DFT results

Q: What does r²SCAN + spin-orbit coupling give for CsRb2K(TeO3)2 (space group P321)?
A: The valence-band spin splitting is 0.00 meV and the spin-splitting energy ΔE (CB) is 0.00 meV.

Q: What does DFT (r2SCAN) give for Ba2Sr2Pt3 (space group C2/m, no. 12)?
A: The cell volume per atom is 31.7 Å^3/atom.

Task: estimate the r²SCAN+rVV10 result for InSb2Se3 (space group P-3m1).
Answer: E_f -0.38 eV per atom

Q: What does DFT (r2SCAN) give for CuAl2Cr3S8 (space group R3m, no. 160) (at 600 K)?
A: The phononic part of the thermal conductivity for heat flow along the crystallographic a axis is 5.6 W/m-K, the b-direction phonon thermal conductivity k_ph is 5.6 W/m-K and the κ_lat (c axis) is 5.2 W/m-K.

Q: What does DFT (r2SCAN) give for GaSbO4 (space group P21/c) (at 600 K)?
A: The lattice thermal conductivity along the a axis within a single 100 nm grain is 6.5 W/m-K, the single-grain lattice thermal conductivity κ_l (b axis, 100 nm grain) is 5.8 W/m-K and the c-axis lattice thermal conductivity of a single 100 nm grain is 7.3 W/m-K.

Q: What does r²SCAN+rVV10 give for Sc2SnSe4 (space group C2/m)?
A: The stiffness matrix element C46 is -2.1 GPa.

Task: estimate the r²SCAN+rVV10 result for tetragonal iridium oxide (101) grown on hexagonal ZrNi3 (0001), lattice match 2.
Answer: separation work 3.81 J/m2, shortest interatomic distance across the interface 1.91 Å and V_CPD 0.659 eV

Q: What does r²SCAN+rVV10 give for Ra2AcAg5S6 (space group C2/m, no. 12)?
A: The d_NN(Ag–S) is 2.41 Å, the d_NN(Ac–S) is 2.96 Å and the d_NN(Ra–S) is 3.28 Å.

Q: What does DFT (r2SCAN) give for the 119Sn Mössbauer spectrum of NiRhPtSn (space group F-43m)?
A: The δ(Sn) relative to CaSnO3 or SnO2 is 1.22 mm/s and the Mössbauer quadrupole splitting of tin is 0.00 mm/s.

Q: What does DFT (r2SCAN) give for the (11-20) face of Ti3Ni4Zn (space group R-3m, no. 166) (no spin)?
A: The work function is 4.19 eV.

Task: estimate the WC result for ordered GeSe0.25Te0.75 (space group Cm, no. 8).
Answer: computed largest gap near E_F 0.415 eV and computed E_LUMO − E_HOMO 0.415 eV

Q: What does DFT (r2SCAN) give for Sc3Cu3Zn8 (space group Immm)?
A: The unscreened Drude ħω_p is 4.20 eV, the minimum unscreened plasma energy over polarizations is 3.92 eV, the lowest bulk plasmon energy is 13.19 eV, the −ε_1/ε_2 at 633 nm is 0.69, the solar energy absorption of an opaque layer is 34 % and the luminous transmittance of a 10 nm thick film is 33 %.